Calculated properties

Q: What does PBEsol give for Mn2 Pu1 (P6_3/mmc, #194)?
A: The volume of the unit cell (12 atoms) is 171.4 Å³.

Q: What does rigid-ion Morse (force field) give for Ba3 O7 Sn2 (I4/mmm, #139)?
A: The cell volume is 369.9 Å³, the number of formula units Z is 2 and the volume per atom is 15.41 Å³.

Task: estimate the r2SCAN result for Al1 Te2 Tl1 (I4/mcm, #140).
Answer: unit cell volume 512.5 Å³ and number of formula units Z 4

Task: estimate the r2SCAN result for Al1 Ba1 F5 (P2_1/c, #14).
Answer: conventional cell volume (56 atoms) 758.2 Å³ and volume per atom 13.54 Å³

Q: What does LAK give for zinc-blende AlP?
A: The unit-cell volume (Z = 4) is 166.1 Å³.

Q: What does HSE06 give for Be1 Cl6 Ge1 K2 (R3, #146)?
A: The volume of the unit cell (hexagonal axes) is 988.8 Å³ and the number of atoms in the cell is 30.

Task: estimate the r2SCAN result for Er1 F1 O1 (R-3m, #166).
Answer: unit cell volume (hexagonal axes) 226.1 Å³, number of atoms in the cell 18 and volume per atom 12.56 Å³

Task: estimate the MS0 result for CdSnTeO6 (P312).
Answer: unit cell volume (Z = 1) 118.1 Å³

Task: estimate the PBEsol result for C5 Hf1 Ta2 Ti1 V1 (Pm, #6).
Answer: unit-cell volume (Z = 2) 211.6 Å³

Task: estimate the HISS+SOC result for Cu1 Hf4 N2 Zn1 (P-6m2, #187).
Answer: unit cell volume (Z = 1) 122.7 Å³ and volume per atom 15.33 Å³

Task: estimate the r2SCAN result for Al1 Au1 Ni2 (F-43m, #216).
Answer: volume of the unit cell (16 atoms) 206.8 Å³ and volume per atom 12.92 Å³

Q: What does PBEsol give for Be (P63/mmc)?
A: The volume of the conventional unit cell is 15.71 Å³ and the number of atoms in the cell is 2.

Task: estimate the r2SCAN result for O6 Sb1 Sr2 V1 (Cmc2_1, #36).
Answer: volume of the conventional unit cell (Z = 4) 669.2 Å³ and volume per atom 16.73 Å³

Q: What does PBEsol give for TaRh2Al (P4/mmm)?
A: The unit-cell volume (4 atoms) is 57.00 Å³.

Q: What does MACE-MPA-0 (machine-learned potential) give for Ga1 Mo1 Zr4 (P4/mcc, #124)?
A: The cell volume (12 atoms) is 249.6 Å³ and the volume per atom is 20.80 Å³.

Q: What does SevenNet-l3i5 (machine-learned potential) give for Mg2 Ti1 Zn6 (P6/mmm, #191)?
A: The cell volume is 147.1 Å³, the number of atoms in the cell is 9 and the volume per atom is 16.34 Å³.

Q: What does AM05 give for Cd1 Mg4 O6 Zn1 (P-3m1, #164)?
A: The unit cell volume (Z = 1) is 122.0 Å³.

Task: estimate the r2SCAN result for Al1 Pd8 Te2 (C2/m, #12).
Answer: unit cell volume (22 atoms) 364.8 Å³

Q: What does r²SCAN+D3(BJ) give for CuAlCOCl4 (P-1)?
A: The conventional cell volume (Z = 2) is 367.1 Å³ and the volume per atom is 22.94 Å³.

Task: estimate the r²SCAN+rVV10 result for Hf1 S2 Ta1 Te2 (P3m1, #156).
Answer: unit cell volume 148.3 Å³, number of formula units Z 1 and volume per atom 24.72 Å³

Task: estimate the PET-OMat-S (machine-learned potential) result for Ag1 Al1 Mo3 Nb3 (Pmm2, #25).
Answer: volume of the conventional unit cell (Z = 1) 134.7 Å³

Q: What does r²SCAN+rVV10 give for Au1 K1 Rb1 Sb1 (Ama2, #40)?
A: The unit cell volume is 557.0 Å³ and the number of formula units Z is 4.

Q: What does r2SCAN give for Lu1 Sc3 Sn3 (R3c, #161)?
A: The volume of the unit cell (hexagonal axes) is 1033 Å³ and the number of atoms in the cell is 42.

Task: estimate the r2SCAN result for 3C-Ag.
Answer: volume of the conventional unit cell (4 atoms) 69.08 Å³ and volume per atom 17.27 Å³

Q: What does r²SCAN+rVV10 give for F4 H3 N1 O1 (P1, #1)?
A: The cell volume V (Z = 1) is 96.57 Å³.

Q: What does PBEsol give for MgZnAl4O8 (F-43m)?
A: The unit cell volume is 532.0 Å³ and the number of formula units Z is 4.

Q: What does PET-OMAD-S (machine-learned potential) give for Hg1 Se3 Zn2 (Immm, #71)?
A: The cell volume is 238.7 Å³ and the number of atoms in the cell is 12.

Q: What does PET-OMat-S (machine-learned potential) give for B8 Cr1 Nb1 (C2/m, #12)?
A: The unit cell volume is 167.8 Å³, the number of formula units Z is 2 and the volume per atom is 8.390 Å³.

Task: estimate the r2SCAN result for C3 Si1 Ti4 (R-3m, #166).
Answer: cell volume V (hexagonal axes, Z = 3) 279.1 Å³ and volume per atom 11.63 Å³

Task: estimate the r²SCAN+rVV10 result for Cu3 Ge2 Sb5 (R-3m, #166).
Answer: unit cell volume (hexagonal axes) 2819 Å³ and number of atoms in the cell 120

Q: What does PW91 give for Al2 Ni1 Rh1 (P4/mmm, #123)?
A: The unit-cell volume (Z = 1) is 51.83 Å³ and the volume per atom is 12.96 Å³.

Task: estimate the PBEsol result for Ba2AgLiTe2F2 (P-4m2).
Answer: unit cell volume (8 atoms) 190.5 Å³